First-principles data

CuFeNbO$_{6}$ in P4$_{2}$nm | r2SCAN+U | unit cell volume (18 atoms): 189.4 Å³ | volume per atom: 10.52 Å³
TiSnF$_{6}$ in R$\bar{3}$ | r2SCAN+U | unit cell volume (hexagonal axes): 379.2 Å³ | number of atoms in the cell: 24 | volume per atom: 15.80 Å³
Tl$_{2}$U$_{2}$HfSe$_{6}$ in C2/m | r2SCAN+rVV10 | unit cell volume (22 atoms): 667.7 Å³
Cd5Al2Te8 in I-4m2 | r2SCAN+rVV10 | unit cell volume (Z = 2): 998.4 Å³
Na2AgMnF6 in Fm-3m, No. 225 | DFT (PBEsol) | unit cell volume (40 atoms): 591.9 Å³ | volume per atom: 14.80 Å³
Ba$_{2}$MgAu$_{6}$Si in R$\bar{3}$m | DFT (PBEsol) | unit cell volume (hexagonal axes): 714.8 Å³ | number of formula units Z: 3
KRuO$_{3}$ in P2$_{1}$/c | r2SCAN meta-GGA | unit cell volume (20 atoms): 384.8 Å³ | volume per atom: 19.24 Å³
YRh3B2 in P6/mmm | r2SCAN meta-GGA | unit cell volume (6 atoms): 78.48 Å³
ScTaB$_{4}$ in Immm | r2SCAN meta-GGA | unit cell volume (Z = 2): 112.3 Å³
Pd3AgAu4In4 in P3m1 | DFT (PBEsol) | unit cell volume (12 atoms): 210.0 Å³
Ti6Sn2As in P-62m | r2SCAN meta-GGA | unit cell volume (9 atoms): 161.3 Å³
Sc$_{2}$SbSe in P4/mmm | MACE-MPA-0 (machine-learned potential) | unit cell volume (4 atoms): 92.67 Å³ | volume per atom: 23.17 Å³